Within DFT (r2SCAN), MoCu$_{6}$ [P$\bar{1}$] is found to have a unit cell volume (Z = 11) of 937.1 Å³.
Within AM05, La$_{2}$TiNbGe$_{2}$ [P$\bar{4}$m2] is found to have a conventional cell volume (Z = 1) of 135.4 Å³ and a volume per atom of 22.57 Å³.
AsS$_{2}$ [C2/m] was studied in DFT (r2SCAN), where its cell volume V equals 552.7 Å³ and its number of atoms in the cell equals 24.
NiFe [C2/m] was studied in DFT-PBEsol, where its volume of the unit cell (Z = 4) equals 86.38 Å³ and its volume per atom equals 10.80 Å³.
LaSc$_{2}$NO$_{2}$ [P$\bar{3}$m1] was studied in WC, where its unit-cell volume (Z = 1) equals 75.77 Å³.
In2AlSb3 [Imm2] was studied in PET-OMat-S+D3(BJ) (machine-learned potential), where its unit-cell volume (Z = 2) equals 394.9 Å³.
CrFeCoSi [F$\bar{4}$3m] was studied in r²SCAN-L (remark: doubtful), where its volume of the unit cell (Z = 4) equals 178.3 Å³ and its volume per atom equals 11.14 Å³.
Within DFT (r2SCAN), Zr$_{19}$N$_{20}$ [R3m] is found to have a conventional cell volume (hexagonal axes) of 1439 Å³ and a number of formula units Z of 3.
Within DFT-PBEsol, nickel monoboride [Pnma] is found to have a volume of the unit cell of 62.92 Å³ and a number of atoms in the cell of 8.
Lu$_{5}$Ir$_{6}$Ge$_{6}$ [Im$\bar{3}$m] was studied in DFT (r2SCAN), where its conventional cell volume (Z = 2) equals 608.6 Å³.
Ag$_{2}$CdSiS$_{4}$ [I$\bar{4}$2m] was studied in DFT (r2SCAN), where its conventional cell volume equals 356.3 Å³ and its number of formula units Z equals 2.
Within DFT (r2SCAN), Y$_{2}$BeO$_{4}$ [Pnma] is found to have a cell volume V of 363.4 Å³ and a number of formula units Z of 4.
WC-type zirconium monosulfide [P$\bar{6}$m2] was studied in PET-OMAD-S (machine-learned potential), where its unit cell volume equals 34.52 Å³ and its number of atoms in the cell equals 2.
TaIrNi [Imm2] was studied in hybrid DFT (HSE06), where its unit cell volume (Z = 2) equals 85.06 Å³.
Within vdW-DF3-opt1, Y$_{2}$ScInN$_{4}$ [P4/mmm] is found to have a unit cell volume of 106.4 Å³ and a number of formula units Z of 1.
Within MACE-MPA-0+D3(BJ) (machine-learned potential), NaLiNb2O6 [R3] is found to have a volume of the conventional unit cell (hexagonal axes) of 348.2 Å³, a number of atoms in the cell of 30 and a volume per atom of 11.61 Å³.
Ba$_{3}$SrCu$_{4}$Sb$_{4}$ [C2/m] was studied in hybrid DFT (HSE06), where its volume of the unit cell equals 688.6 Å³, its number of formula units Z equals 2 and its volume per atom equals 28.69 Å³.
Within DFT-PBEsol, TiVZn$_{4}$ [P4/mmm] is found to have a volume of the conventional unit cell (6 atoms) of 82.74 Å³ and a volume per atom of 13.79 Å³.
La$_{8}$Bi$_{4}$SbTe$_{3}$ [R$\bar{3}$m] was studied in r²SCAN+rVV10, where its volume of the conventional unit cell (hexagonal axes) equals 1688 Å³ and its number of atoms in the cell equals 48.
Within DFT (r2SCAN), MnAl$_{5}$ [P$\bar{6}$2m] is found to have a unit-cell volume of 89.04 Å³ and a number of atoms in the cell of 6.
Within MACE-MPA-0 (machine-learned potential), LaCoBN [P4/nmm] is found to have a conventional cell volume of 101.7 Å³ and a number of formula units Z of 2.
Within PET-MAD-S 1.6 (machine-learned potential), Li$_{3}$InAg$_{2}$At$_{6}$ [P31m] is found to have a unit cell volume of 482.5 Å³ and a number of formula units Z of 1.
Within MACE-MPA-0 (machine-learned potential), scandium tantalate [Cmc2$_{1}$] is found to have a cell volume of 312.8 Å³ and a number of formula units Z of 4.
In$_{3}$AuAs$_{4}$ [I$\bar{4}$2m] was studied in DFT (r2SCAN), where its cell volume V equals 439.4 Å³, its number of formula units Z equals 2 and its volume per atom equals 27.46 Å³.